DFT (r2SCAN) predicts that a random mixed crystal of AgGa0.633In0.367O2 (R-3m) has a mixing energy of 20.2 meV/atom, an interaction parameter of 0.349 eV per shared site, a density of 7.26 g/cm³ and a volume above Vegard's law of -0.1 %.
r2SCAN shifted to the HSE06 gap predicts that Rb2Li14Pd3O14 (Immm) has a refractive index at long wavelengths of 2.09, an electronic permittivity of 4.35, a refractive index at 589 nm of 2.20, a birefringence at long wavelengths of 0.067, a birefringence at 589 nm of 0.078 and a Abbe number of 11.
DFT (r2SCAN) gives SrRhGa (Pnma) a mean Bader basin volume (Sr) of 18.4 Å³, a mean Bader basin volume (Rh) of 25.6 Å³ and a mean Bader basin volume (Ga) of 19.6 Å³.
DFT (r2SCAN) predicts that Y4AlSe3 (Pm-3m) has an energy of formation of -1.64 eV/atom.